compound; space group; system; theory; result
cubic BiRbCs₂F₆; No. 225; -; HSE; theoretical minimum vertical band gap 6.252 eV
In4Al2P3Sb2As; R3; -1.5% biaxial strain in the (10-10) plane; HSE; "theoretical minimum vertical band gap 0.489 eV; elastic strain energy 4.809 meV atom⁻¹; mean in-plane stress (negative in compression) -1.877 GPa"
rhombohedral AlZn₃ScO₆; No. 160; -; HSE; theoretical minimum vertical band gap 3.868 eV